[r²SCAN+rVV10] AgCuMnSiTe4 (I-4): cell volume V (16 atoms) = 454.5 Å³
[r²SCAN] Fe3SiH (Pm-3m): cell volume = 48.80 Å³, number of atoms in the cell = 5, volume per atom = 9.760 Å³
[r²SCAN] Pd2PtNiSi4 (Amm2): unit cell volume = 217.9 Å³, number of formula units Z = 2
[PET-OMat-S (machine-learned potential)] AlAsGa2Sb2 (P3m1): cell volume V (6 atoms) = 166.5 Å³
[HSE06] CrMoRuZr (P4mm): cell volume V = 61.09 Å³, number of atoms in the cell = 4
[r²SCAN] NaRhSn2 (Cmcm): unit cell volume = 344.2 Å³, number of atoms in the cell = 16
[PET-OMat-S (machine-learned potential)] La2O6TiZn (P4/mmm): unit cell volume = 124.7 Å³, number of formula units Z = 1
[PBEsol] rock-salt HfN (Fm-3m) (remark: doubtful: two programs disagree under PBEsol): cell volume V (Z = 4) = 90.52 Å³